Calculated properties

Co$_9$P glass
functional: r2SCAN meta-GGA
remark: a learned potential made the glass; some cells are partly ordered
density: 8.51 g/cm³

NbCrCa$_2$O$_6$ (#14)
functional: r²SCAN+U
field gradient Vzz (Ca): -2.09 ×10²¹ V/m²
field gradient's asymmetry (Ca): 0.28
quadrupole coupling size (Ca): 2.06 MHz
highest NQR line (Ca): 0.437 MHz
field gradient Vzz (Cr): -0.30 ×10²¹ V/m²
field gradient's asymmetry (Cr): 0.31

C$_6$H$_8$N$_2$O$_6$ (#2)
functional: r²SCAN+rVV10
elastic constant (C45): 3.9 GPa
elastic constant (C46): 4.0 GPa
elastic constant (C56): 4.5 GPa

PtCo$_2$Sb$_6$ (#162)
functional: r2SCAN meta-GGA
permittivity at 633 nm (ε1): 17
permittivity at 633 nm (ε2): 33